At the PBEsol+DMFT level, B19 MoIr (Pmma) shows a coefficient of the T-linear term in the electronic heat capacity of 3.450 mJ/(mol K²). At the r²SCAN level, Ni2Zn11 shows a volume change vs. the unreacted elements of -4.71 %, a formation enthalpy ΔHf of -209.6 kJ/mol, a formation energy relative to competing phases of -111.5 kJ/mol, a tensile modulus of 140.700 GPa, an incompressibility of 117.7 GPa and a modulus of rigidity (G) of 54.1 GPa. According to PBEsol+DMFT, SiTiW (Pmmn) has a coefficient of the T-linear term in the electronic heat capacity of 4.170 mJ/(mol K²). According to r²SCAN, HfInN2 (P4/mmm) has an αV/3 (300 K) of 9.626 ppm/°C, a Grüneisen parameter at 300 K of 2.097, a Cp (300 K) of 86.68 J/(mol K) and a S(298.15 K) of 99.92 J/(mol K). At the r²SCAN+rVV10 level, PtBi3 (P21/m) shows an E_hull of 107 meV per atom, a cohesion energy of 3.54 eV/atom, a density of states at the Fermi level of 0.40 per eV per atom, an unenhanced Sommerfeld coefficient γ of 3.76 mJ/(mol K²), a density of 12.3 g/cm3 and a ΔEf with SOC of -0.042 eV/atom. According to r²SCAN, Am6O12Zr (R-3) has an E_hull of 0.0 meV per atom, a cohesion energy of 6.13 eV/atom, a density of states at the Fermi level of 0.55 per eV per atom, an unenhanced Sommerfeld coefficient γ of 24.5 mJ/(mol K²), a density of 10.42 g/cm3 and a ΔEf with SOC of -3.389 eV/atom. According to PET-MAD, harmonic, on a structure that the potential relaxed and DFT didn't, Ga (Immm) has an ω_upper/ω_lower of the lowest phonon gap (MLIP, 1 if none) of 1.04, a vibrational zero-point energy calculated with a machine learning force field of 25.2 meV per atom and a vibrational entropy at 298 K from a machine-learning potential of 39.0 J/(mol K). In the lab, Ga (Cmce) shows a standard entropy of 41.09 J/(mol K) (298 K). According to PBEsol+DMFT, CrN4V2W (P-6m2) (-3% uniaxial strain along [0001]) has a coefficient of the T-linear term in the electronic heat capacity of 14.968 mJ/(mol K²). According to r²SCAN+rVV10, BCoY (P4/nmm) has an E_hull of 0.0 meV per atom, a cohesion energy of 5.68 eV/atom, a density of states at the Fermi level of 0.43 per eV per atom, an unenhanced Sommerfeld coefficient γ of 3.06 mJ/(mol K²) and a density of 5.63 g/cm3. According to r²SCAN, CeMgGa (P-62m) has an E_hull of 0.0 meV per atom, a cohesion energy of 3.33 eV/atom, a density of states at the Fermi level of 0.14 per eV per atom, an unenhanced Sommerfeld coefficient γ of 1.02 mJ/(mol K²) and a density of 5.24 g/cm3. According to r²SCAN+rVV10, C13H14Cl2CoN2 (Imm2) has a 50 K vibrational entropy of 45 J/(mol K), a 100 K vibrational entropy of 115 J/(mol K), a 200 K vibrational entropy of 230 J/(mol K), a 298 K vibrational entropy of 333 J/(mol K), a 600 K vibrational entropy of 608 J/(mol K) and a 1000 K vibrational entropy of 893 J/(mol K). At the PBEsol+DMFT level, SrCo2GeP (Fmm2) (Fmm2 order) shows a coefficient of the T-linear term in the electronic heat capacity of 21.255 mJ/(mol K²).